DFT results

We ran PBE+U on the cobalt palladium oxide Co5PdO8 [R-3m, no. 166] and found that its cell volume V (hexagonal axes) is 450.2 Å³ and its number of atoms in the cell is 42.